First-principles data

Compound & Space group & Case & Functional & Remark & Result \\
\hline
orthorhombic Ge1 Mo3 Si5 & Fmm2 & - & DFT (PBEsol) & - & elastic shear modulus 183 GPa; modulus of elasticity in tension 426 GPa \\
Fe2Pd5Au2 & C2/m & - & r2SCAN meta-GGA & - & cell volume per atom 15.0 Å³/atom \\
BaGeO3 & P212121 & holes & HSE06+SOC & The holes are so heavy that they may hop rather than move in bands, which the calculation assumes & Seebeck coefficient S at T = 900 K and doping concentration 1e+18 cm⁻³ 883 μV K⁻¹; Seebeck coefficient S at T = 900 K and doping concentration 1e+19 cm⁻³ 684 μV K⁻¹; Seebeck coefficient S at T = 900 K and doping concentration 1e+20 cm⁻³ 486 μV K⁻¹; Seebeck coefficient S at T = 900 K and doping concentration 1e+21 cm⁻³ 287 μV K⁻¹ \\
monoclinic Br8 Ca2 Cd1 Sn1 & P2/m & - & r²SCAN+SOC & - & energy separation of the spin-split valence bands 0.00 meV; valence-band spin-splitting coefficient α 0.00 eV Å; spin-orbit-induced spin splitting in the conduction band 0.00 meV; spin-splitting parameter α of the conduction band 0.00 eV Å \\